Calculated properties

When substitutional carbon on the oxygen site (C$_{O}$) in argutite (germania) is calculated with r²SCAN with HSE06 band edges (remark: further charges may be stable), the ZPL position for hole capture by a center of charge -1 is 2.20 eV, the lattice relaxation energy for hole capture by the -1 charge state is 0.81 eV, the avg. phonon energy (h⁺ capture at q = -1) is 70 meV, the S (Huang–Rhys, lower bound) for h⁺ capture at q = -1 is 11.4, the classical barrier height E$_b$ for nonradiative h⁺ capture at q = -1 is 0.60 eV and the PL peak position for radiative hole capture by the -1 charge state is 1.40 eV.
When the (10-1) surface of LaAu3Ge [Cm] (ending in Au over 2 Au and, on the other side, ending in Ge over La) is calculated with DFT (r2SCAN), the averaged surface energy E$_{surf}$ is 0.79 J/m² and the average isotropic surface stress (positive = tensile) is 1.0 N/m.
When Cs2RbVO4 [P21/m] is calculated with r²SCAN shifted to the HSE06 gap, the static refractive index n(0) is 1.74, the ε$_{inf}$ is 3.03, the real refractive index (589 nm) is 1.77, the long-wavelength Δn is 0.021, the birefringence at 589 nm is 0.023 and the Abbe number is 35.
We ran DFT (r2SCAN) on KTmS$_2$ [R$\bar{3}$m, rhombohedral] and found that its shortest Tm–S distance is 2.72 Å and its shortest K–S distance is 3.17 Å.
When BiInO$_4$ [Cmmm, orthorhombic] is calculated with GW (G0W0@HSE06), the theoretical minimum vertical gap between the valence and conduction bands is 1.27 eV, the QP renormalization factor Z$_{VBM}$ is 0.74 and the Z$_{CBM}$ is 0.81.
We ran DFT-PBEsol on HgGaAlTeSe$_3$ [P1, triclinic] and found that its longitudinal sound velocity v$_l$ (polycrystalline) is 3.207 km/s, its speed of sound (shear waves, polycrystal) is 1.805 km/s and its θ$_D$^el is 199.4 K.
When Y$_2$FeC$_4$ [Ibam, orthorhombic] is calculated with DFT (r2SCAN) (remark: metallic, and in good metals electrons carry most of the heat), the Pugh's ratio B/G is 2.18, the compressional wave velocity is 6.83 km/s, the transverse wave speed c$_T$ is 3.65 km/s, the average sound speed v$_{avg}$ is 4.07 km/s, the Debye temperature is 517 K and the amorphous limit of the lattice thermal conductivity is 1.4 W/m·K.
When Ba$_2$Co$_2$As$_2$N [P$\bar{1}$, triclinic] is calculated with DFT (r2SCAN), the shortest Co–N distance is 1.77 Å, the shortest Co–As distance is 2.36 Å and the shortest Ba–N distance is 2.85 Å.
We ran DFT (r2SCAN) on Ti2RuGa2 [P4/mbm] and found that its 4p-projected electron count per Ga site in the occupied bands is 2.4 and its occupied Ga 4p band center relative to the Fermi level is -3.19 eV.
When Cr on Sn's site in Li2ZnSnSe4 [Pc] is calculated with r²SCAN with HSE06 band edges, the photoluminescence linewidth at room temperature for recombination of a valence-band hole with the defect in charge state -1 is 0.37 eV.
We ran r²SCAN+U+rVV10 on K$_2$MgMnCl$_6$ [R$\bar{3}$m, rhombohedral] and found that its electric field gradient (EFG) V$_{zz}$ at magnesium nuclei is -0.073 ×10²¹ V/m², its quadrupole asymmetry parameter for magnesium is 0.03, its Mg quadrupolar coupling constant C$_Q$ (absolute value) is 0.350 MHz and its highest nuclear quadrupole resonance frequency of magnesium is 0.105 MHz.
When Ge$_3$SiC$_4$ [P$\bar{6}$m2, hexagonal] is calculated with evGW@r²SCAN, the theoretical band-gap energy is 2.2 eV.
We ran DFT (r2SCAN) on the (10-10) surface of SrGaAl [P-6m2] (ending in Al over Ga) and found that its work function Φ is 3.8 eV.
We ran DFT (r2SCAN) on LaPtGa3 [I-4m2] and found that its theoretical band-gap energy is 0.0 eV.
We ran r²SCAN+rVV10 on Sn$_4$BiSb$_5$ [I4/mmm, tetragonal] and found that its color coordinate L* is 95, its a* coordinate in CIELAB color space is 0.00, its b* coordinate in CIELAB colour space is -1 and its C* value in CIELAB color space is 1.
When BaCdPt$_2$Al [I$\bar{4}$m2, tetragonal] is calculated with DFT-PBEsol (remark: doubtful: it relaxed to a cell whose proportions differ from the given one's by over 8%), the K$_0$ is 90 GPa.
We ran r²SCAN+U on BaPuV₂O₈ [C2/m] and found that its 3d-projected electron count per V site in the occupied bands is 2.9, its centroid of the occupied V 3d PDOS (E$_{VBM}$ = 0) is -3.47 eV, its 2p-projected electron count per O site in the occupied bands is 4.8 and its centroid of the occupied O 2p PDOS (E$_{VBM}$ = 0) is -2.48 eV.
When CaWO4 [I41/a] (-0.75% biaxial strain in the (001) plane) is calculated with hybrid DFT (HSE06), the theoretical band-gap energy is 5.7 eV.
We ran DFT (r2SCAN) on Pd$_2$Pt$_3$Ag [P$\bar{3}$m1, trigonal] and found that its DOS(E$_F$) is 1.30 per eV per atom.
When MgBeZn$_2$S$_4$ [R3m, rhombohedral] is calculated with LAK (remark: doubtful: it includes the strain energy of another functional's geometry), the formation enthalpy is -1.2 eV per atom.
When C$_{11}$H$_{15}$NO$_2$ [P2$_1$, monoclinic] is calculated with r²SCAN+rVV10, the E$_{hull}$ is 166 meV atom⁻¹, the cohesive energy of the solid is 4.69 eV per atom and the mass density is 1.37 g/cc.
When Tl$_5$FeCl$_8$ [F$\bar{4}$3m, cubic] is calculated with r²SCAN+U+rVV10, the E(VB) − E(VB−1) in the spin channel of the valence-band maximum is 0.00 eV.
When NiTeO3 [Pnma] is calculated with r²SCAN+U, the K$_0$ is 114 GPa.
We ran DFT (r2SCAN) on MnRhCuGa [F$\bar{4}$3m, cubic] and found that its ε″ (interband, 0.5 eV) is 64, its ε″ (interband, 0.75 eV) is 53, its ε″ (interband, 1 eV) is 33, its ε″ (interband, 1.25 eV) is 23, its ε″ (interband, 1.5 eV) is 20 and its ε″ (interband, 2 eV) is 17.
When BaVAsO6 [P312] is calculated with DFT (r2SCAN), the formation enthalpy is -2.3 eV per atom.
When SrAg$_6$F$_8$ [R$\bar{3}$, rhombohedral] is calculated with DFT (LDA) (remark: doubtful: it includes the strain energy of another functional's geometry), the formation enthalpy is -1.5 eV per atom.
We ran r²SCAN+rVV10 on amorphous Ge44Sb20Te30Se6 (remark: a learned potential made the glass) and found that its harmonic vibrational heat capacity per unit mass at 100 K is 0.189 J g⁻¹ K⁻¹, its harmonic vibrational heat capacity per unit mass at 150 K is 0.218 J g⁻¹ K⁻¹, its harmonic vibrational heat capacity per unit mass at 200 K is 0.231 J g⁻¹ K⁻¹, its harmonic vibrational heat capacity per unit mass at 250 K is 0.238 J g⁻¹ K⁻¹, its harmonic vibrational heat capacity per unit mass at room temperature is 0.242 J g⁻¹ K⁻¹ and its harmonic vibrational heat capacity per unit mass at 400 K is 0.246 J g⁻¹ K⁻¹.
We ran r²SCAN+rVV10 on Cs$_2$Ce$_2$Se$_5$ [Cmce, orthorhombic] and found that its m*$_h$,∥c is 1.3 m_e and its b-axis hole effective mass is 1.3 m_e.
When Bi$_3$SbSe$_2$Te$_4$ [R3m, rhombohedral] (uniaxially strained by -0.75% along [1$\bar{1}$00]) is calculated with HSE06+D3(BJ), the theoretical minimum direct energy gap is 0.650 eV, the E$_{strain}$ is 0.318 meV atom⁻¹ and the uniaxial tensile stress (negative in compression) is -0.450 GPa.
When Ba4Sn3O10 [I4/mmm] (at 300 K) is calculated with DFT (r2SCAN), the lattice thermal conductivity (k$_L$) is 5.3 W/m·K, the k$_L$ (no isotope scattering) is 5.4 W/m·K, the lattice thermal conductivity including grain-boundary scattering (100 nm grains) is 3.8 W/m·K, the phonon thermal diffusivity is 2.3 mm²/s, the constant-volume volumetric heat capacity ρc_v is 2.30 MJ/(m³ K) and the specific-heat-weighted anharmonic phonon linewidth in percent of frequency is 2.2.
When Mg$_6$PtIn$_3$ [Pnnm, orthorhombic] is calculated with DFT (r2SCAN), the DOS at the Fermi level (SOC included) is 0.33 per eV per atom.
When Pt$_3$PdCoNiSi$_3$Ge$_3$ [Pm, monoclinic] (1/1 superlattice) is calculated with DFT (r2SCAN), the formation enthalpy is -0.3 eV per atom.